r2SCAN meta-GGA predicts that Li2O2 (C2/c) has a cell volume V of 137.1 Å³ and a number of atoms in the cell of 16.

r2SCAN+SOC predicts that Lu6In3PN2 (C2/m) has a cell volume V (24 atoms) of 498.0 Å³.